Computed values

MACE-MPA-0 (machine-learned potential) predicts that InZr₄ [I4/m, tetragonal] has a highest zone-center phonon frequency of the computed cell of 130.6 cm-1.
DFT (r2SCAN) predicts that K₂Na₂Sb₂F₁₀·3H₂O [Cmcm, orthorhombic] has a Na quadrupolar coupling constant C_Q (absolute value) of 0.822 MHz, a highest pure quadrupole resonance frequency of sodium of 0.466 MHz, a Sb-site V_zz of -27.7 ×10²¹ V/m², a Sb-site field-gradient asymmetry parameter of 0.16, a Sb quadrupolar coupling constant C_Q (absolute value) of 364 MHz and a highest pure quadrupole resonance frequency of antimony of 109 MHz.
r2SCAN+rVV10 with HSE06 band edges predicts that Ba_K in CsKS₃Zr [C2/c, monoclinic] (remark: further charges may be stable) has a zero-phonon energy for hole capture at a centre of charge 0 of 2.30 eV, a structural relaxation energy after a defect of charge 0 captures a hole of 0.51 eV, an average phonon energy for hole capture in charge state 0 of 31 meV, a lower bound on the Huang–Rhys factor S for hole capture in charge state 0 of 16.7, a classical activation energy for non-radiative capture of a hole by the defect with charge 0 of 1.55 eV and a luminescence peak if a centre of charge 0 captures a hole radiatively of 1.78 eV.
DFT (r2SCAN) predicts that L10-ordered IrMn has a partial DOS of Mn 3d states at E_F per eV and Mn atom of 0.26 and a partial DOS of Ir 5d states at E_F per eV and Ir atom of 0.57.
DFT-PBEsol predicts that CdS₂Zn [R3m, rhombohedral] has a mean atomic volume of 22 A^3/atom.
PET-MAD-S 1.6 (machine-learned potential) gives BMg₂Pt₆ [Fm-3m, cubic] a min. optical phonon freq. at Γ (imag. as negative) of 75.77 cm-1.
DFT (r2SCAN) predicts that AlZn [Cm, monoclinic] has a ρλ product along the least favorable axis of 6.90 ×10⁻¹⁶ Ω m².
hybrid DFT (HSE06) predicts that Rb₂GaB₅O₁₀·4H₂O [C222₁, orthorhombic] has a computed VBM–CBM gap of 6.9 eV.
DFT (r2SCAN) predicts that NaP₃Zn₄ [R-3m, rhombohedral] has a number of 3d electrons per zinc atom in filled states of 10, a centroid of the occupied Zn 3d PDOS (E_VBM = 0) of -7.45 eV, a number of 3p electrons per phosphorus atom in filled states of 4.8 and a centroid of the occupied P 3p PDOS (E_VBM = 0) of -3.02 eV.
DFT (r2SCAN) predicts that MgPt5Te [P4/mmm] has an elastic modulus c11 of 253 GPa, an elastic modulus c12 of 142 GPa, an elastic modulus c13 of 152 GPa, an elastic modulus c33 of 240 GPa, an elastic modulus c44 of 69.6 GPa and an elastic modulus c66 of 95.0 GPa.
hybrid DFT (HSE06) predicts that HgScNpO6 [P312] has a computed smallest direct band-gap energy E_g,dir of 2.82 eV, a computed E_g (with SOC) of 2.16 eV and a computed minimum direct band gap with spin-orbit coupling of 2.33 eV.
r2SCAN+U predicts that Ca3Y9Al18CrSiO48 [P1] has an average volume of calcium atoms by Bader partitioning of 10.9 Å3, an average volume of yttrium atoms by Bader partitioning of 11.8 Å3, an average volume of aluminum atoms by Bader partitioning of 3.4 Å3, an average volume of chromium atoms by Bader partitioning of 6.3 Å3, an average volume of silicon atoms by Bader partitioning of 2.8 Å3 and an average volume of oxygen atoms by Bader partitioning of 13.7 Å3.
DFT (r2SCAN) predicts that the (311) surface of HoIr2 [Fd-3m] (ending in Ho over 3 Ir) has an electron work function of 3.9 eV.
DFT (r2SCAN) gives Y2Ga2Al [P4/mbm] a ρλ product along the least favorable axis of 19.2 ×10⁻¹⁶ Ω m².
r2SCAN+U+rVV10 gives Cr₂MoO₈ [Cmm2, orthorhombic] a ΔE_f of -1.7 eV atom⁻¹.
DFT (r2SCAN) gives NiAs-type aluminum monophosphide [P6₃/mmc, hexagonal] an electron-phonon coupling strength of 0.28, a Σλ_ν/λ for the three lowest phonon branches (ν = 1–3) of 35 %, a superconducting transition temperature of 0.00 K, an anisotropic T_c of 0.00 K, a phonon-enhanced Sommerfeld coefficient of 0.52 mJ/(K² mol of formula units) and a spin-summed density of states at the Fermi energy of 0.09 per eV per atom.